Simulation summary

DFT-r2SCAN gives ScAuAl2 [P4/mmm] an imaginary part of the interband dielectric function at 3 eV of 12 and an imaginary part of the interband dielectric function at 5 eV of 10.